{"formula": "CsBiHg2Br8", "sg": "P-1", "xc": "r2SCAN+rVV10", "calculated bandgap [eV]": 2.4}
{"formula": "FeNiPt4", "sg": "Cmmm", "xc": "r²SCAN", "average QTAIM atomic volume of Fe [Å3]": 9.2, "average QTAIM atomic volume of Ni [Å3]": 10.0, "average QTAIM atomic volume of Pt [Å3]": 16.4}
{"formula": "Ba2CdP2", "sg": "Cmc21", "xc": "GLLB-SC", "calculated bandgap [eV]": 1.7}
{"formula": "CdZn2Se3", "sg": "Cc", "case": "holes", "xc": "HSE06 with spin–orbit coupling", "peak τ-scaled power factor σS²/τ at 600 K under the constraint abs(S) ≥ 100 μV K⁻¹ [×10¹⁰ W/(m K² s)]": 23}
{"formula": "Mg3Cu2", "sg": "P4132", "case": "(310) surface", "xc": "DFT-LDA", "work function Φ [eV]": 3.9}
{"formula": "YWO4", "sg": "C2/c", "case": "point defect Ti_{Y}, 1 in 4", "xc": "r2SCAN+D3(BJ)-ATM", "average DOS within approximately ±0.4 eV of the Fermi level [states/eV per atom]": 0.186, "spin polarization near E_F [%]": 45.39, "total magnetization of the cell [Bohr magnetons]": 2.999, "maximum spin magnetic moment on a single atom [Bohr magnetons]": 0.885}
{"formula": "Ba2WS5", "sg": "I4mm", "case": "holes", "xc": "r2SCAN with spin–orbit coupling", "remark": "The undoped crystal's own electrons and holes change the coefficient by 10 μV/K or more up to 10¹⁸ per cm³ at 600 K and up to 10¹⁹ at 900 K, and the second set's often at heavier doping and lower temperature too. Those values hang on the gap, and on giving electrons and holes the same relaxation time. r2SCAN usually makes a gap too narrow. HSE06 gives these bands a gap of 1.20 eV", "Seebeck coefficient at 600 K and a carrier concentration of 1e+18 cm⁻³ [μV K⁻¹]": 574, "Seebeck coefficient at 600 K and a carrier concentration of 1e+19 cm⁻³ [μV K⁻¹]": 403, "Seebeck coefficient at 600 K and a carrier concentration of 1e+20 cm⁻³ [μV K⁻¹]": 218, "Seebeck coefficient at 600 K and a carrier concentration of 1e+21 cm⁻³ [μV K⁻¹]": 93}
{"formula": "Ag4TeSe5", "sg": "I4/m", "xc": "r²SCAN", "D(E_F) [per eV per atom]": 0.45}
{"formula": "ZnIn4P4S", "sg": "R3m", "case": "negative charge carriers (e⁻)", "xc": "HSE06 with spin–orbit coupling", "maximum power factor divided by relaxation time at room temperature [×10¹⁰ W/(m K² s)]": 1.3, "maximum power factor divided by relaxation time at 600 K [×10¹⁰ W/(m K² s)]": 3.6, "maximum power factor divided by relaxation time at 900 K [×10¹⁰ W/(m K² s)]": 6.5}
{"formula": "CoNi2In3", "sg": "P-3m1", "xc": "HSE", "calculated bandgap [eV]": 0.0}
{"formula": "C14H16Ag2F6N6O8S2", "sg": "C2/m", "xc": "r2SCAN with spin–orbit coupling", "spin splitting ΔE_VB [meV]": 0.00, "valence-band linear Rashba/Dresselhaus spin-splitting coefficient [eV Å]": 0.00, "energy separation of the spin-split conduction bands [meV]": 0.00, "spin-splitting parameter α of the conduction band [eV Å]": 0.00}
{"formula": "SrCaSn", "sg": "Pnma", "xc": "r²SCAN", "mass-specific heat capacity at room temperature [J/g·K]": 0.301}
{"formula": "CuAu-type NaBi", "xc": "r2SCAN+rVV10", "Drude plasma energy ħΩ_p [eV]": 7.76, "rms Fermi velocity ⟨v_F²⟩^(1/2) [×10⁵ m/s]": 14.1, "ρ·λ [×10⁻¹⁶ Ω m²]": 12.5, "lowest free-carrier plasma energy [eV]": 3.52, "largest intraband plasma frequency [eV]": 9.17, "ρλ along the most favorable axis [×10⁻¹⁶ Ω m²]": 9.44}
{"formula": "NbAu4", "sg": "Fmmm", "xc": "TASK", "average DOS within approximately ±0.4 eV of the Fermi level [states/eV per atom]": 0.450}
{"formula": "Ba6Sr4Mg2Ga2OsTa2W3O30", "sg": "Immm", "xc": "r2SCAN+U", "static dielectric constant": 28}
{"formula": "Fm-3m Au(111) on a P-6m2 ZrTe(11-20) substrate", "xc": "r2SCAN+rVV10", "work of separation W_sep [J/m^2]": 1.78, "d_min (film–substrate) [Å]": 2.74, "work function of Au minus that of ZrTe [eV]": 1.57}